Simulation summary

Formula; Symmetry; Method; Unit-cell volume [Å³]; Number of atoms in the cell
Ag₂SrGeF₈; P2/m, #10; r²SCAN; 175.6; 12